Compound; Symmetry; Theory; Small-sphere absorption in water over the 400–700 nm range [μm²/μm³]; Small-sphere absorption in water over the 700–1350 nm range [μm²/μm³]
CaRhZnGa2; I-4m2, #119; DFT (r2SCAN); 28; 4.9
Zr2ZnGa9; P4/mmm, #123; DFT (r2SCAN); 8.5; 2.6
CaNi4Al8; I4/mmm, #139; DFT (r2SCAN); 12; 5.7
La10Si8N3; P-62m, #189; DFT (r2SCAN); 12; 4.6
LuPt2Si; Pnma, #62; DFT (r2SCAN); 13; 5.5
La2GaAl2; C2/m, #12; DFT (r2SCAN); 17; 6.1
FeRuSi2; Pmma, #51; DFT (r2SCAN); 10; 7.0
Pd6Ge2Si; P-62m; DFT (r2SCAN); 14; 6.0
Ca2PdAl12; P4/nbm, #125; DFT (r2SCAN); 9.4; 4.3
CaMg11Rh; C2/m; DFT (r2SCAN); 15; 3.1
MgCu2Al5; Immm, #71; DFT (r2SCAN); 6.3; 2.2
Mg8CuAu2; C2/m, #12; DFT (r2SCAN); 13; 2.9
Mg2Ag3Au3; Immm; DFT (r2SCAN); 27; 1.7
TiSnSe; P4/nmm; DFT (r2SCAN); 8.0; 3.6
Ca5Rh2Au; I4/mcm; DFT (r2SCAN); 24; 6.9
TiZn; Pmma, #51; DFT (r2SCAN); 15; 4.8